DFT results

In2AlN3 in C2/m by WC => volume of the unit cell (Z = 4) 277.0 Å³, volume per atom 11.54 Å³
HfAsP in P4/nmm by PET-OMat-S (machine-learned potential) => conventional cell volume 105.2 Å³, number of atoms in the cell 6